Fe6InSb (P4/mmm) / PBEsol+DMFT / maximum long-time d-shell magnetic moment in the paramagnetic phase: 2.130 μB / largest unscreened (instantaneous) d-shell local moment: 2.506 μB
VRuAuZn (F-43m, #216) / PBEsol+DMFT / maximum long-time d-shell magnetic moment in the paramagnetic phase: 1.158 μB / largest unscreened (instantaneous) d-shell local moment: 2.174 μB / m*/m_band: 1.807
Mn6Zn2CN (Fm-3m, #225) / PBEsol+DMFT / maximum long-time d-shell magnetic moment in the paramagnetic phase: 3.023 μB / largest unscreened (instantaneous) d-shell local moment: 3.305 μB
Co3Al2 (R-3m, #166), -1.6% uniaxial strain along [0001] / PBEsol+DMFT / maximum long-time d-shell magnetic moment in the paramagnetic phase: 0.501 μB / largest unscreened (instantaneous) d-shell local moment: 1.464 μB / m*/m_band: 1.860
PtCo3 (Fmmm) / PBEsol+DMFT / maximum long-time d-shell magnetic moment in the paramagnetic phase: 0.890 μB / largest unscreened (instantaneous) d-shell local moment: 1.672 μB / m*/m_band: 2.367
Hf3MnPd12 (P4/mmm, #123), +4.5% shear strain between [001] and [110] / PBEsol+DMFT / maximum long-time d-shell magnetic moment in the paramagnetic phase: 4.164 μB / largest unscreened (instantaneous) d-shell local moment: 4.233 μB
Co2SiGe2 (P-3m1, #164) / PBEsol+DMFT / maximum long-time d-shell magnetic moment in the paramagnetic phase: 0.061 μB / largest unscreened (instantaneous) d-shell local moment: 1.323 μB / m*/m_band: 1.207
Ba2CoO2Cl2 (I4/mmm, #139), on the lattice of Sr2CoO2Cl2 / PBEsol+DMFT / maximum long-time d-shell magnetic moment in the paramagnetic phase: 2.848 μB / largest unscreened (instantaneous) d-shell local moment: 2.879 μB
Co3Mn2Pd2Ni (P-4m2, #115) / PBEsol+DMFT / maximum long-time d-shell magnetic moment in the paramagnetic phase: 3.472 μB / largest unscreened (instantaneous) d-shell local moment: 3.647 μB
Hf2VB6 (P6/mmm, #191) / PBEsol+DMFT / maximum long-time d-shell magnetic moment in the paramagnetic phase: 0.524 μB / largest unscreened (instantaneous) d-shell local moment: 1.836 μB / m*/m_band: 1.457
alpha′-CoFe / PBEsol+DMFT / maximum long-time d-shell magnetic moment in the paramagnetic phase: 2.323 μB / largest unscreened (instantaneous) d-shell local moment: 2.622 μB
Cs2InCrI3Cl3 (Fmm2) / PBEsol+DMFT / maximum long-time d-shell magnetic moment in the paramagnetic phase: 3.322 μB / largest unscreened (instantaneous) d-shell local moment: 3.493 μB
Zr2Mo2CrC5 (R3m, #160), -2% uniaxial strain along [0001] / PBEsol+DMFT / maximum long-time d-shell magnetic moment in the paramagnetic phase: 1.419 μB / largest unscreened (instantaneous) d-shell local moment: 2.296 μB
CdPtPd2 (P4/mmm, #123) / PBEsol+DMFT / maximum long-time d-shell magnetic moment in the paramagnetic phase: 0.044 μB / largest unscreened (instantaneous) d-shell local moment: 0.630 μB / m*/m_band: 1.036
V2MoO6 (P42/mnm) / PBEsol+DMFT / maximum long-time d-shell magnetic moment in the paramagnetic phase: 0.584 μB / largest unscreened (instantaneous) d-shell local moment: 1.651 μB / m*/m_band: 1.746
CsMnBiCl6 (P312, #149) / PBEsol+DMFT / maximum long-time d-shell magnetic moment in the paramagnetic phase: 4.858 μB / largest unscreened (instantaneous) d-shell local moment: 4.872 μB
V2NiAl2B2 (Cmmm, #65), -2% biaxial strain in the (001) plane / PBEsol+DMFT / maximum long-time d-shell magnetic moment in the paramagnetic phase: 0.268 μB / largest unscreened (instantaneous) d-shell local moment: 1.819 μB / m*/m_band: 1.255
Y3Pd2Zn (P4/mmm) / PBEsol+DMFT / maximum long-time d-shell magnetic moment in the paramagnetic phase: 0.000 μB / largest unscreened (instantaneous) d-shell local moment: 0.737 μB / m*/m_band: 1.005
Ni4AgSe8 (F-43m, #216), +1.6% uniaxial strain along [111] / PBEsol+DMFT / maximum long-time d-shell magnetic moment in the paramagnetic phase: 0.127 μB / largest unscreened (instantaneous) d-shell local moment: 1.100 μB / m*/m_band: 1.153
WTiC2 (P31m, #157), niobium at the titanium position (3-fold site), 1 in 9 / PBEsol+DMFT / maximum long-time d-shell magnetic moment in the paramagnetic phase: 0.157 μB / largest unscreened (instantaneous) d-shell local moment: 1.663 μB
TiTaFeNi (F-43m, #216) / PBEsol+DMFT / maximum long-time d-shell magnetic moment in the paramagnetic phase: 0.447 μB / largest unscreened (instantaneous) d-shell local moment: 1.781 μB / m*/m_band: 1.402
V3Cr3Sb2 (R32, #155), at 20 GPa / PBEsol+DMFT / maximum long-time d-shell magnetic moment in the paramagnetic phase: 0.232 μB / largest unscreened (instantaneous) d-shell local moment: 1.962 μB / m*/m_band: 1.283
Sr2RuGa (R3m), +0.75% biaxial strain in the (0001) plane / PBEsol+DMFT / maximum long-time d-shell magnetic moment in the paramagnetic phase: 0.105 μB / largest unscreened (instantaneous) d-shell local moment: 1.383 μB / m*/m_band: 1.095
VAu (P4/mmm, #123), +3% uniaxial strain along [001], other dimensions held / PBEsol+DMFT / maximum long-time d-shell magnetic moment in the paramagnetic phase: 1.229 μB / largest unscreened (instantaneous) d-shell local moment: 2.322 μB / m*/m_band: 2.201